cesium cerium palladium chloride CsCePdCl<sub>6</sub> (C2) | r2SCAN+U | E<sub>hull</sub> 59 meV atom⁻¹ | mass per unit volume 3.20 g/cm3
Ag3PdSc3O8 (C2/m) | r²SCAN | E<sub>hull</sub> 70 meV atom⁻¹ | atomization energy per atom 5.20 eV atom⁻¹ | mass per unit volume 5.40 g/cm3
thallium titanium fluoride Tl<sub>3</sub>TiF<sub>6</sub> (Immm) | r2SCAN+U | E<sub>hull</sub> 51 meV atom⁻¹ | mass per unit volume 6.57 g/cm3 | formation energy per atom including spin-orbit coupling -2.571 eV atom⁻¹
strontium lead tin selenide Sr<sub>2</sub>PbSnSe<sub>4</sub> (P2/m) | r2SCAN+rVV10 | E<sub>hull</sub> 50 meV atom⁻¹ | atomization energy per atom 4.09 eV atom⁻¹ | mass per unit volume 5.75 g/cm3 | formation energy per atom including spin-orbit coupling -1.399 eV atom⁻¹
HgGa<sub>2</sub>Se<sub>3</sub>S (P1) | r2SCAN+rVV10 | E<sub>hull</sub> 3 meV atom⁻¹ | atomization energy per atom 3.18 eV atom⁻¹ | mass per unit volume 5.84 g/cm3 | formation energy per atom including spin-orbit coupling -0.617 eV atom⁻¹
KSc<sub>3</sub>Cr<sub>2</sub>O<sub>8</sub>(OH)<sub>6</sub> (R-3m) | r²SCAN | E<sub>hull</sub> 0.0 meV atom⁻¹ | atomization energy per atom 5.04 eV atom⁻¹ | mass per unit volume 2.78 g/cm3
NaLi<sub>3</sub>Fe<sub>2</sub>Ti<sub>2</sub>(PO<sub>4</sub>)<sub>6</sub> (R3) | r2SCAN+U | E<sub>hull</sub> 12 meV atom⁻¹ | mass per unit volume 3.04 g/cm3
LiCrO2 (Fd-3m) | r2SCAN+U | E<sub>hull</sub> 0.0 meV atom⁻¹ | mass per unit volume 4.34 g/cm3
CaLaNiSi (R3m) | r2SCAN+rVV10 | E<sub>hull</sub> 79 meV atom⁻¹ | atomization energy per atom 4.54 eV atom⁻¹ | mass per unit volume 4.11 g/cm3
VP<sub>4</sub>O<sub>12</sub> (C2/c) | r2SCAN+U | E<sub>hull</sub> 19 meV atom⁻¹ | mass per unit volume 2.91 g/cm3
C<sub>6</sub>H<sub>18</sub>Cl<sub>2</sub>N<sub>6</sub>Pt (P2<sub>1</sub>/c) | r2SCAN+rVV10 | E<sub>hull</sub> 145 meV atom⁻¹ | atomization energy per atom 4.08 eV atom⁻¹ | mass per unit volume 2.42 g/cm3 | formation energy per atom including spin-orbit coupling -0.263 eV atom⁻¹
Cs<sub>3</sub>RbTe<sub>2</sub>O<sub>8</sub> (P-3m1) | r²SCAN | E<sub>hull</sub> 0.0 meV atom⁻¹ | atomization energy per atom 3.68 eV atom⁻¹ | mass per unit volume 4.44 g/cm3 | formation energy per atom including spin-orbit coupling -1.522 eV atom⁻¹